DFT results

* ordered Sc2Te2.5S0.5 (C2/m, #12): Boltzmann equation in r²SCAN+rVV10 (remark: without scattering by electrons; metallic, and in good metals electrons carry most of the heat; the lattice part leaves out scattering by electrons, so may be too high) ratio of the lattice thermal conductivity in r2SCAN with dispersion forces at 300 K in the best direction to that in the worst 2.19, lattice thermal conductivity in r2SCAN with dispersion forces at 300 K in the worst direction 1.65 W/(m K), mean lattice thermal conductivity at 300 K by the Boltzmann equation in r2SCAN 2.47 W/(m K)